First-principles data

| Crystal | Symmetry | System | Functional | Formation energy [eV] |
|---|---|---|---|---|
| LiScCr2O8 | C2/m | neutral vacant O site, O-rich conditions | r²SCAN+U | 2.86 |
| RuAgO3 | Pmmm | neutral interstitial H atom, 30-atom cell, chemical potentials of the pure elements | r2SCAN | -0.21 |